First-principles data

When SrAu$_{3}$Ge [#107] is calculated with r²SCAN, the interband ε2 (0.5 eV) is 31, the interband ε2 (0.75 eV) is 36, the interband ε2 (1 eV) is 29, the interband ε2 (1.25 eV) is 21, the interband ε2 (1.5 eV) is 20 and the interband ε2 (2 eV) is 23.
When S on O's site in cubic Y2O3 [Ia-3] is calculated with HSE06, the transition level above valence band (+4/+2) is 1.04 eV, the transition level below conduction band (+4/+2) is 4.61 eV, the transition level above valence band (+2/0) is 1.74 eV and the transition level below conduction band (+2/0) is 3.91 eV.
We ran r²SCAN on HfTi$_{2}$FeOs$_{2}$Al$_{6}$ [#44] and found that its volume is 14 Å³ per atom.
When BiSbO4 [I41/a] is calculated with AM05, the mean electron mass is 0.76 electron masses.
When manganese incorporated on the magnesium sublattice in Mg$_{2}$TeSe [#156] (1b site (1/3, 2/3, 0.46)) is calculated with r2SCAN+rVV10 with HSE06 band edges, the zero phonon line (electron capture at charge +1) is 2.45 eV, the relaxation energy (electron capture at charge +1) is 0.24 eV, the mean phonon energy (electron capture at charge +1) is 29 meV and the emission peak if radiative (electron capture at charge +1) is 2.22 eV.
When Ti$_{5}$Nb$_{2}$Mo$_{2}$ [#12] is calculated with r²SCAN, the bulk modulus is 146 GPa.
When Br$_{3}$Cl [#2] is calculated with rev-vdW-DF2, the energy of formation is 0.0 eV per atom.
When Rb$_{6}$HgSe$_{4}$ [#186] is calculated with r2SCAN+rVV10, the bulk over shear modulus is 2.33, the longitudinal sound speed is 2.70 km/s, the transverse sound speed is 1.41 km/s, the mean sound speed is 1.58 km/s, the Debye temperature is 141 K and the minimum lattice thermal conductivity is 0.28 W/(m K).